Simulation summary

- Pt₄ZnAl₃ (I4/mmm, no. 139): DFT-r2SCAN E_above_hull 80 meV per atom, crystal binding energy relative to isolated atoms 5.28 eV/atom, density of states at the Fermi level 0.30 per eV per atom, unenhanced Sommerfeld coefficient γ 5.68 mJ/(mol K²), mass density 13.46 g/cm^3, formation energy per atom including spin-orbit coupling -0.884 eV/atom